{"formula": "scandium sulfide (Sc₄S₃)", "sg": "Cmmm", "xc": "r2SCAN", "interband imaginary permittivity ε″ at 3 eV": 4.3, "interband imaginary permittivity ε″ at 5 eV": 4.8}
{"formula": "BaAu5", "sg": "P6/mmm", "xc": "r2SCAN+rVV10", "enthalpy of formation [eV/atom]": -0.46}
{"formula": "orthorhombic LaScO3", "sg": "Pnma", "xc": "r2SCAN", "Sc–O nearest-neighbor distance [angstrom]": 2.10, "La–O nearest-neighbor distance [angstrom]": 2.39}
{"formula": "Ag₂BaSiSe₄", "sg": "I222", "xc": "SevenNet-0 (machine-learned potential)", "lowest Γ-point phonon frequency excluding acoustic modes (imaginary reported as negative) [cm-1]": 31.04}
{"formula": "La₂Pt₄Ge₃Bi", "sg": "P4̄m2", "xc": "r2SCAN", "ρ [g/cm³]": 11.8}
{"formula": "NbMo3S4Se2Te2", "sg": "P3m1", "xc": "rVV10", "lowest Γ-point phonon frequency excluding acoustic modes (imaginary reported as negative) [cm-1]": 15.05}
{"formula": "rubidium lead thallium bromide (RbPbTlBr₆)", "sg": "P312", "case": "(112̄0) biaxial strain, ε = -0.75%", "xc": "r2SCAN", "remark": "without LO-TO splitting", "ω_max(Γ) [cm-1]": 145}
{"formula": "Lu2(CN2)3", "sg": "R32", "xc": "HSE06", "high-frequency dielectric constant ε_∞": 3.47, "index of refraction": 1.86, "optical birefringence": 0.552, "electronic zero-frequency reflectivity R(0)": 0.091, "electronic polarisability [Å³ per formula unit]": 18.0}
{"formula": "chromium tungsten molybdenum oxide (CrWMoO₆)", "sg": "P3̄1c", "xc": "r2SCAN+U", "modulus of the Cr atomic spin moment with SO coupling [μ_B]": 2.44, "modulus of the Mo atomic spin moment with SO coupling [μ_B]": 1.79, "net spin moment with SOC [μB per formula unit]": 5.99}
{"formula": "film of SrCN₂(011̄2) on tetragonal PbTiO₃(100)", "xc": "r2SCAN+rVV10 with HSE06 band edges", "valence band lineup (film measured from the substrate) [eV]": 0.120, "conduction band lineup (film measured from the substrate) [eV]": 1.67}
{"formula": "Au₂NiGeO₄", "sg": "P2/m", "xc": "r2SCAN+U", "remark": "without LO-TO splitting", "ω_max(Γ) [cm-1]": 693}
{"formula": "La3NbSb5", "sg": "P63/mcm", "xc": "r2SCAN+rVV10", "abs(C_Q) for Nb [MHz]": 65.6, "highest Nb NQR frequency [MHz]": 10.9}